Simulation summary

Boltzmann equation in r²SCAN predicts that MgPtO$_{3}$ (R-3, no. 148) (temperature: 300) has an average lattice thermal conductivity at 300 K (r2SCAN) of 21.1 W m⁻¹ K⁻¹, a lattice contribution to the thermal conductivity along the least conducting axis at 300 K, calculated by solving the BTE with the r²SCAN functional of 13.73 W m⁻¹ K⁻¹, a r2SCAN Boltzmann-transport lattice thermal conductivity anisotropy (highest/lowest direction) at 300 K of 1.81, an average phonon linewidth-to-frequency ratio at 300 K from the Boltzmann transport equation with r2SCAN of 0.84 % and a Wigner coherence term as a fraction of the total lattice thermal conductivity at 300 K (r2SCAN, Boltzmann transport) of 0.98 %. Boltzmann equation in r²SCAN predicts that CuAu-I GaAlAs$_{2}$ (temperature: 300) has an average lattice thermal conductivity at 300 K (r2SCAN) of 43.4 W m⁻¹ K⁻¹, a lattice contribution to the thermal conductivity along the least conducting axis at 300 K, calculated by solving the BTE with the r²SCAN functional of 38.89 W m⁻¹ K⁻¹, a r2SCAN Boltzmann-transport lattice thermal conductivity anisotropy (highest/lowest direction) at 300 K of 1.17, an average phonon linewidth-to-frequency ratio at 300 K from the Boltzmann transport equation with r2SCAN of 0.33 % and a Wigner coherence term as a fraction of the total lattice thermal conductivity at 300 K (r2SCAN, Boltzmann transport) of 0.06 %. Experimentally, Al0.5Ga0.5As (alloy, F-43m) has a thermal conductivity of 11 W/(m K) (alloy). Boltzmann equation in r²SCAN predicts that ZnBe$_{4}$Te$_{5}$ (I-4, no. 82) (temperature: 300) has an average lattice thermal conductivity at 300 K (r2SCAN) of 21.9 W m⁻¹ K⁻¹, a lattice contribution to the thermal conductivity along the least conducting axis at 300 K, calculated by solving the BTE with the r²SCAN functional of 21.86 W m⁻¹ K⁻¹, a r2SCAN Boltzmann-transport lattice thermal conductivity anisotropy (highest/lowest direction) at 300 K of 1.01, an average phonon linewidth-to-frequency ratio at 300 K from the Boltzmann transport equation with r2SCAN of 0.50 % and a Wigner coherence term as a fraction of the total lattice thermal conductivity at 300 K (r2SCAN, Boltzmann transport) of 0.39 %.